According to DFT-HSE06, Ag2Ga2Se3S in #5 has a cell volume V of 387.7 Å³ and a number of formula units Z of 2. At the rSCAN level, Ag shows a cell volume V of 69.17 Å³ and a number of atoms in the cell of 4. According to DFT-r2SCAN, Cd2Al3O6 in #217 has a cell volume V of 614.7 Å³, a number of atoms in the cell of 44 and a volume per atom of 13.97 Å³. At the DFT-r2SCAN level, Ti5Ni2Zn4 in #139 shows a cell volume V of 318.8 Å³ and a number of atoms in the cell of 22. According to DFT-r2SCAN, Sn3Ge5 in #6 has a cell volume V of 220.0 Å³ and a number of formula units Z of 1. According to rev-vdW-DF2, MgGa2Te4 in #121 has a cell volume V of 449.8 Å³ and a number of atoms in the cell of 14. At the PET-OMat-S (machine-learned potential) level, HfTi2Si2 in I4/mmm shows a cell volume V (Z = 2) of 165.1 Å³ and a volume per atom of 16.51 Å³. At the DFT-r2SCAN level, Sc3InAlN5 in Imm2 shows a cell volume V of 222.6 Å³ and a number of atoms in the cell of 20. At the DFT-PBE level, ordered Cd0.2Hg0.8Te in #160 shows a cell volume V (hexagonal axes) of 1113 Å³ and a number of atoms in the cell of 30. At the DFT (LDA) level, SiS2 in #205 shows a cell volume V of 181.4 Å³ and a number of atoms in the cell of 12. According to DFT-PBEsol, Ir has a cell volume V (4 atoms) of 56.19 Å³. At the DFT-PBEsol level, BaAl2 in Fd-3m shows a cell volume V of 591.1 Å³ and a number of formula units Z of 8. According to r2SCAN+rVV10, C13H14F2N6O2 in #2 has a cell volume V of 692.6 Å³ and a number of formula units Z of 2. According to DFT-HSE06, Pb2B2O5 in #1 has a cell volume V (Z = 3) of 371.0 Å³ and a volume per atom of 13.74 Å³. According to r2SCAN+U, CoO in #194 has a cell volume V of 193.8 Å³ and a number of atoms in the cell of 20. According to MACE-MPA-0 (machine-learned potential), Ge13Sn3 in #8 has a cell volume V of 816.6 Å³, a number of formula units Z of 2 and a volume per atom of 25.52 Å³.